First-principles data

Q: What does DFT-r2SCAN give for SnMn₂S₄ [#65]?
A: The unit-cell volume is 281.5 Å³, the number of formula units Z is 2 and the volume per atom is 20.11 Å³.

Task: estimate the DFT-r2SCAN result for pyrite FeS2 [Pa-3].
Answer: conventional cell volume (Z = 4) 157.8 Å³

Q: What does SevenNet-l3i5 (machine-learned potential) give for ZnSiO₃ [#161]?
A: The unit cell volume (hexagonal axes, 30 atoms) is 261.8 Å³.

Q: What does r2SCAN+rVV10+SOC give for TaSrF₇ [#11]?
A: The unit-cell volume is 230.4 Å³, the number of formula units Z is 2 and the volume per atom is 12.80 Å³.

Task: estimate the DFT-PBEsol result for Ti6GaSi [P-6m2].
Answer: unit cell volume (Z = 1) 123.1 Å³ and volume per atom 15.39 Å³

Q: What does DFT-HSE06 give for PdWTa₆ [#139]?
A: The unit cell volume (Z = 2) is 277.2 Å³.

Q: What does DFT-r2SCAN give for HfCo4In [F-43m]?
A: The volume of the unit cell is 330.7 Å³ and the number of atoms in the cell is 24.

Task: estimate the PET-OMAD-S (machine-learned potential) result for Ti3Nb2Al2 [R-3m].
Answer: unit cell volume (hexagonal axes, 21 atoms) 348.0 Å³ and volume per atom 16.57 Å³

Task: estimate the rev-vdW-DF2 result for ordered NiSi₀.₅Ge₀.₅ [#225].
Answer: unit cell volume 199.2 Å³ and number of atoms in the cell 16

Q: What does CHGNet 0.3.0 (machine-learned potential) give for NiAs-type AlAs [#194]?
A: The unit-cell volume is 74.48 Å³ and the number of atoms in the cell is 4.

Q: What does r2SCAN+D3(BJ) give for CrB-type VB?
A: The unit cell volume is 70.64 Å³, the number of atoms in the cell is 8 and the volume per atom is 8.830 Å³.

Q: What does DFT-r2SCAN give for PdLaF₆ [#2]?
A: The unit cell volume is 108.4 Å³ and the number of formula units Z is 1.

Task: estimate the DFT-r2SCAN result for Ni2Au7P [P63/mmc].
Answer: cell volume V (Z = 2) 318.6 Å³

Q: What does r2SCAN+rVV10 give for W2Te2SeS [P-1]?
A: The conventional cell volume is 273.1 Å³, the number of atoms in the cell is 12 and the volume per atom is 22.76 Å³.

Q: What does DFT-r2SCAN give for CeGeSi [#109]?
A: The volume of the unit cell is 261.0 Å³ and the number of formula units Z is 4.

Q: What does DFT-r2SCAN give for NiSi₂ [#140]?
A: The unit cell volume (Z = 4) is 146.1 Å³.

Q: What does PET-OMAD-S (machine-learned potential) give for Al₂Cr₃TiC₂ [#156]?
A: The volume of the unit cell (8 atoms) is 91.31 Å³.

Q: What does DFT-PBE give for Pt₂Co₃W₅ [#123]?
A: The unit cell volume (Z = 1) is 141.2 Å³.

Task: estimate the r2SCAN+rVV10 result for C12H16N2O6S2 [P21/c].
Answer: unit-cell volume (Z = 2) 741.0 Å³ and volume per atom 9.750 Å³

Q: What does DFT-r2SCAN give for InNi₂Sc₂ [#71]?
A: The unit cell volume is 171.1 Å³ and the number of atoms in the cell is 10.

Task: estimate the DFT-r2SCAN result for HgF [#139].
Answer: conventional cell volume 147.7 Å³ and number of atoms in the cell 8

Q: What does LAK give for Li3LaBi2 [P-3m1]?
A: The volume of the conventional unit cell (Z = 1) is 154.9 Å³.

Task: estimate the DFT-r2SCAN result for Sc₅O₂ [#15].
Answer: volume of the unit cell (28 atoms) 467.9 Å³ and volume per atom 16.71 Å³

Task: estimate the OFR2 result for Pd3PtSb4 [C2/m].
Answer: cell volume (Z = 2) 325.6 Å³

Q: What does DFT-PBEsol give for ordered TaW₀.₅Mo₀.₅C [#6]?
A: The conventional cell volume (6 atoms) is 77.48 Å³.

Task: estimate the PET-OMat-S (machine-learned potential) result for Sr4As2BrI [R-3m].
Answer: unit-cell volume (hexagonal axes) 849.1 Å³ and number of formula units Z 3

Q: What does EAM (force field) give for ordered Mo₀.₇₅W₀.₂₅ [#225]?
A: The cell volume is 252.1 Å³ and the number of atoms in the cell is 16.

Q: What does DFT-r2SCAN give for 4H-SiC [P63mc]?
A: The volume of the conventional unit cell is 82.65 Å³ and the number of formula units Z is 4.

Task: estimate the DFT-HSE06 result for ordered Mg₀.₅Hg₀.₂₅Zn₀.₂₅Se₀.₂₅Te₀.₇₅ [#25].
Answer: unit cell volume (8 atoms) 249.3 Å³ and volume per atom 31.16 Å³

Task: estimate the SevenNet-0 (machine-learned potential) result for ordered Al₀.₇₅In₀.₂₅P [#215].
Answer: unit cell volume (8 atoms) 176.9 Å³ and volume per atom 22.12 Å³

Q: What does PET-MAD-S 1.6 (machine-learned potential) give for SnAu₂Sb [#123]?
A: The volume of the unit cell (4 atoms) is 93.23 Å³ and the volume per atom is 23.31 Å³.

Task: estimate the PET-OMAD-S (machine-learned potential) result for B6P [R-3m].
Answer: unit cell volume (hexagonal axes) 364.1 Å³, number of atoms in the cell 42 and volume per atom 8.670 Å³